First-principles data

According to r2SCAN+rVV10, Co5O8 [F-43m] has a magnetic moment of 4.99 μB/formula unit. According to PBE, Ca2EuMg2 [P42/mnm] has a magnetic moment of 0.00 μB/formula unit. At the r²SCAN level, TiPdBe2 [P63/mmc] shows a magnetic moment of 0.00 μB/formula unit. At the LAK level, LiSi2P3 [Cc] shows a magnetic moment of 0.00 μB/formula unit. According to r²SCAN, Ti3VS4 [P2/m] has a magnetic moment of 0.89 μB/formula unit. According to r²SCAN, Y3Zr7Si8 [P-62m] has a magnetic moment of 0.00 μB/formula unit. At the r²SCAN level, Y3Ir8B6 [Fmmm] shows a magnetic moment of 0.00 μB/formula unit. At the r²SCAN level, ZnHfN [Pmm2] shows a magnetic moment of 0.00 μB/formula unit. At the r2SCAN+rVV10 level, PdAsS [C2/c] shows a magnetic moment of 0.00 μB/formula unit. At the r²SCAN level, Mn6Rh5Pd [Cmmm] (remark: other calculations of this phase find no net moment) shows a magnetic moment of 26.10 μB/formula unit. At the r²SCAN level, Zr4AuIn3 [P4/mmm] shows a magnetic moment of 0.00 μB/formula unit. According to r2SCAN+U, CaMnF4 [P4/nbm] has a magnetic moment of 0.00 μB/formula unit. According to r2SCAN+rVV10, AcZn2Si2 [I4/mmm] has a magnetic moment of 0.00 μB/formula unit. According to r2SCAN+U, MnTi6WO16 [Pmmm] has a magnetic moment of 0.00 μB/formula unit. At the r2SCAN+rVV10 level, BaSiH6 [R-3m] shows a magnetic moment of 0.00 μB/formula unit. At the LDA level, MgCd2CuO4 [Cmmm] shows a magnetic moment of 0.00 μB/formula unit. At the r²SCAN level, Rb2Hg3PbBi4 [P4mm] shows a magnetic moment of 0.00 μB/formula unit. At the r²SCAN level, Th2CN [R-3m] shows a magnetic moment of 0.00 μB/formula unit. According to r²SCAN, tetragonal TaRu has a magnetic moment of 0.00 μB/formula unit. According to r²SCAN, Ag2CdSnS4 [Pc] has a magnetic moment of 0.00 μB/formula unit. According to HSEsol, Ag7BeCdIn23As16Se16 [P1] has a magnetic moment of 0.00 μB/formula unit. At the r²SCAN level, La2Zn [I4/mmm] shows a magnetic moment of 0.9 μB/formula unit. According to PBEsol, FeSe (iron(II) selenide) [P63/mmc] (remark: other calculations of this phase find no net moment) has a magnetic moment of 1.85 μB/formula unit. According to r2SCAN+rVV10, In4SnSe3S [Pa-3] has a magnetic moment of 0.00 μB/formula unit. According to r²SCAN, Ni3Pd5 [P4/mmm] has a magnetic moment of 4.43 μB/formula unit. At the DD-RSH-CAM level, Sr3MgFe2O9 [P-3m1] shows a magnetic moment of 0.00 μB/formula unit. At the r²SCAN level, InRhTiO5 [Cc] shows a magnetic moment of 0.00 μB/formula unit. According to r²SCAN, TiVCrSb3 [P-6c2] has a magnetic moment of 0.00 μB/formula unit. According to HSE06+D3, As4S4 [P21/c] has a magnetic moment of 0.00 μB/formula unit. According to r2SCAN+rVV10, Cr4GeTe8 [F-43m] has a magnetic moment of 11.3 μB/formula unit. According to r²SCAN, Sc3MgCo2 [P4/mmm] has a magnetic moment of 1.08 μB/formula unit. At the HSE03 level, TiCoNiAl [F-43m] shows a magnetic moment of 2.0 μB/formula unit.